Simulation summary

* KSb2 (Fd-3m): WC cell volume V (24 atoms) 752.8 Å³
* FeV (C2/c): GGA-PBEsol cell volume V 91.54 Å³, number of formula units Z 4
* antimony telluroiodide (Pnma): rev-vdW-DF2 cell volume V 425.3 Å³, number of atoms in the cell 12
* MgCd5ZnTe7 (R3m): MACE-MPA-0 (machine-learned potential) cell volume V (hexagonal axes) 1489 Å³, number of formula units Z 3